First-principles data

Q: What does DFT-PBEsol give for Ti2RuIr [Fm-3m]?
A: The conventional cell volume (16 atoms) is 229.4 Å³.

Q: What does hybrid DFT (HSE06) give for rhombohedral Al2LiSbO6 [R3, #146]?
A: The volume of the unit cell (hexagonal axes) is 282.0 Å³ and the number of atoms in the cell is 30.

Q: What does DFT (r2SCAN) give for orthorhombic Cu4Zr3Si4 [Immm, #71]?
A: The cell volume V (Z = 2) is 326.7 Å³.

Q: What does DFT (r2SCAN) give for BaZn2(AsO4)2 [P21/c]?
A: The cell volume V is 832.5 Å³ and the number of atoms in the cell is 52.

Q: What does PET-OMat-S (machine-learned potential) give for hexagonal Au3Ca3PSb2 [P-6, #174]?
A: The volume of the conventional unit cell (9 atoms) is 209.6 Å³.

Q: What does DFT-PBEsol give for trigonal LaLi3As2 [P-3m1, #164]?
A: The unit cell volume is 111.9 Å³ and the number of atoms in the cell is 6.

Task: estimate the DFT-PBEsol result for Lu2MnIr4As3 [P-4m2] (remark: not the ground state).
Answer: unit cell volume (10 atoms) 167.8 Å³

Task: estimate the DFT (r2SCAN) result for cubic BiCo6Y12 [Im-3, #204].
Answer: volume of the unit cell 929.5 Å³ and number of formula units Z 2

Q: What does DFT (r2SCAN) give for orthorhombic InRbO2 [Pna21, #33]?
A: The unit cell volume is 312.2 Å³ and the number of formula units Z is 4.

Q: What does hybrid DFT (HSE06) give for cubic K2NiF6 (potassium hexafluoronickelate) [Fm-3m, #225]?
A: The cell volume (Z = 4) is 553.3 Å³.

Q: What does DFT-PBEsol give for trigonal NbTaFeBa3O9 [P3m1, #156]?
A: The unit cell volume is 200.8 Å³, the number of atoms in the cell is 15 and the volume per atom is 13.39 Å³.

Task: estimate the MACE-MPA-0 (machine-learned potential) result for Al2SbP [R3m].
Answer: unit cell volume (hexagonal axes) 296.6 Å³ and number of formula units Z 3

Q: What does revTPSS give for A15 AuZr3?
A: The conventional cell volume is 163.6 Å³, the number of formula units Z is 2 and the volume per atom is 20.45 Å³.

Q: What does PET-MAD-S 1.6 (machine-learned potential) give for Cs2I3BrF2 [I4mm]?
A: The unit cell volume is 602.9 Å³ and the number of atoms in the cell is 16.

Q: What does MACE-MPA-0 (machine-learned potential) give for Sr2Au2Bi [P4/mbm]?
A: The cell volume V is 296.1 Å³, the number of formula units Z is 2 and the volume per atom is 29.61 Å³.

Q: What does DFT (r2SCAN) give for tetragonal WCu5PS8 [P-4m2, #115]?
A: The volume of the unit cell is 284.2 Å³ and the number of atoms in the cell is 15.

Task: estimate the DFT (r2SCAN) result for monoclinic PtP2O6 [C2/c, #15].
Answer: volume of the unit cell 1000 Å³, number of atoms in the cell 72 and volume per atom 13.89 Å³

Task: estimate the PET-OMat-S (machine-learned potential) result for Ta3Ti2 [I4/mmm] (remark: doubtful: it relaxed to a cell whose proportions differ from the given one's by over 8%).
Answer: volume of the unit cell (Z = 2) 177.7 Å³

Q: What does DFT (r2SCAN) give for Mg3Ga13 [Amm2]?
A: The unit cell volume (Z = 2) is 575.7 Å³.

Q: What does r2SCAN+rVV10 give for NaRa2Cd2Bi4 [Cmce]?
A: The unit cell volume (Z = 4) is 1210 Å³.

Q: What does DFT (r2SCAN) give for Sn2Si [Imma]?
A: The volume of the unit cell is 355.4 Å³ and the number of atoms in the cell is 12.

Task: estimate the MS2 result for cubic Sr3SiS [Pm-3m, #221].
Answer: volume of the conventional unit cell 173.3 Å³ and number of formula units Z 1

Task: estimate the SevenNet-0+D3(BJ) (machine-learned potential) result for rutile (titania).
Answer: unit cell volume 63.03 Å³ and number of atoms in the cell 6

Q: What does vdW-DF-cx give for tetragonal Au2BaSi2 [I4/mmm, #139]?
A: The unit cell volume is 208.0 Å³ and the number of formula units Z is 2.

Task: estimate the DFT-PBEsol result for orthorhombic NbV2IrO8 [Cmmm, #65].
Answer: cell volume V 248.7 Å³, number of atoms in the cell 24 and volume per atom 10.36 Å³

Task: estimate the DFT-PBEsol result for monoclinic GeTi5C5Sn [Cm, #8].
Answer: unit cell volume 279.9 Å³ and number of atoms in the cell 24

Q: What does DFT (LDA) give for BaO2 [Immm]?
A: The unit cell volume (6 atoms) is 103.0 Å³.

Task: estimate the DFT-PBE result for cubic CuGa2 [Fm-3m, #225].
Answer: cell volume 199.9 Å³ and number of formula units Z 4

Q: What does DFT-PBE give for monoclinic Ge11Si [Cm, #8]?
A: The unit cell volume (Z = 2) is 567.2 Å³ and the volume per atom is 23.63 Å³.

Q: What does DFT (r2SCAN) give for tetragonal Ir2MnTa [P4/mmm, #123]?
A: The unit-cell volume is 59.20 Å³ and the number of formula units Z is 1.

Task: estimate the DFT (r2SCAN) result for tetragonal TiNbGe [I4/mmm, #139].
Answer: cell volume 196.4 Å³ and number of atoms in the cell 12

Task: estimate the DFT-PBE result for β-quartz silicon dioxide.
Answer: volume of the conventional unit cell 126.2 Å³, number of atoms in the cell 9 and volume per atom 14.03 Å³